We ran HSE06 hybrid DFT on HTB-iron(III) fluoride and found that its maximum absolute site-projected moment within Fe spheres is 4.13 μ_B and its maximum absolute site-projected moment within F spheres is 0.16 μ_B. Experimentally, FeF3 (pyrochlore, Fd-3m) has an ordered moment of 3.32 μB (for Fe, neutron diffraction).

When LuPd(111) on a BiSe2(100) substrate is calculated with r²SCAN+rVV10 (remark: this method failed a lab check: work of separation), the interface separation energy is 3.35 J/m².

When NbMoSSe3 in P3m1 is calculated with r²SCAN+D3(BJ), the softest optical mode frequency at q = 0 (negative if unstable) is 24.30 1/cm.

When the iridium zinc boride Ir2ZnB2 in I4/mmm is calculated with r2SCAN meta-GGA, the energy below which phonons contribute half of the electrical resistivity at 77 K is 13 meV.

When amorphous (ZnO)0.702(SiO2)0.234(Ga2O3)0.064 is calculated with r²SCAN+rVV10 (remark: a learned potential made the glass; this method failed its lab check; its conductivities tend to be low), the 100 K thermal conductivity by the Allen-Feldman (AF) method is 0.421 W m-1 K-1, the 150 K thermal conductivity by the Allen-Feldman (AF) method is 0.532 W m-1 K-1, the 200 K thermal conductivity by the Allen-Feldman (AF) method is 0.602 W m-1 K-1, the 250 K thermal conductivity by the Allen-Feldman (AF) method is 0.649 W m-1 K-1, the 400 K thermal conductivity by the Allen-Feldman (AF) method is 0.725 W m-1 K-1 and the 500 K thermal conductivity by the Allen-Feldman (AF) method is 0.749 W m-1 K-1.

We ran r²SCAN + spin-orbit coupling on Cs2RbGe2Br7 in C2/m and found that its E_g (r2SCAN+SOC) is 1.36 eV.

We ran isotropic Eliashberg theory in r²SCAN on B2 LaIn (spin-orbit: if heavy) and found that its isotropic Eliashberg T_c is 0.0 K.

We ran SOGGA on MgRh6Si4 in P-6m2 and found that its mean density of states in a window of roughly ±0.4 eV centred on E_F is 0.370 states/eV per atom.

When Co3Pt3Cu intermetallic in Cm is calculated with optB88-vdW, the mean density of states in a window of roughly ±0.2 eV centred on E_F is 1.033 states/eV per atom, the spin polarization near E_F is -63.76 % and the largest single-site spin moment (m_max) is 1.818 μ_B.

We ran r²SCAN+rVV10 on F-43m BP(110) on Amm2 BaTiO3(010) and found that its interface separation energy is 1.53 J/m², its shortest distance across the interface is 1.44 Å and its interface dipole is 1.98 eV.

When GeSi2 in P-3m1 (+3% biaxial strain in the (0001) plane) is calculated with GW (G₀W₀@LDA), the theoretical E_g is 0.64 eV.

We ran r2SCAN meta-GGA on the molybdenum silicide MoSi in P213 and found that its imaginary part of the interband dielectric function at 0.5 eV is 95, its imaginary part of the interband dielectric function at 0.75 eV is 45, its imaginary part of the interband dielectric function at 1 eV is 32, its imaginary part of the interband dielectric function at 1.25 eV is 18, its imaginary part of the interband dielectric function at 1.5 eV is 16 and its imaginary part of the interband dielectric function at 2 eV is 11.

When MgCu5Ga7 in Imm2 is calculated with r2SCAN meta-GGA, the imaginary part of the interband dielectric function at 0.5 eV is 146, the imaginary part of the interband dielectric function at 0.75 eV is 103, the imaginary part of the interband dielectric function at 1 eV is 82, the imaginary part of the interband dielectric function at 1.25 eV is 62, the imaginary part of the interband dielectric function at 1.5 eV is 53 and the imaginary part of the interband dielectric function at 2 eV is 30.

We ran r²SCAN+rVV10 on amorphous Ge23Sb22Se55 (at.%) (remark: a learned potential made the glass) and found that its mass density (ρ) is 4.954 g cm⁻³, its modulus of elasticity in tension is 20.924 GPa, its average coordination number Z is 2.743, its average nearest-neighbor bond length is 2.543 Å and its per-atom formation energy is -0.153 eV per atom.

We ran r2SCAN meta-GGA on Rb2SrP2O7 in C2/c and found that its number of 4p electrons per rubidium atom in filled states is 6.0, its Rb 4p-band center vs. VBM (occupied states) is -8.77 eV, its number of 3p electrons per phosphorus atom in filled states is 1.1, its P 3p-band center vs. VBM (occupied states) is -4.67 eV, its number of 2p electrons per oxygen atom in filled states is 5.1 and its O 2p-band center vs. VBM (occupied states) is -2.31 eV.

When ScInSn2 intermetallic in P4/mmm is calculated with r2SCAN meta-GGA, the unscreened plasma energy of the conduction electrons is 5.85 eV, the smallest principal value of unscreened ħω_p is 5.80 eV, the lowest plasmon energy ħω_pl is 13.35 eV, the localized surface plasmon resonance quality factor −ε_1/ε_2 at 633 nm is 0.77, the α_s (opaque sample) is 29 % and the T_lum (film thickness 10 nm) is 25 %.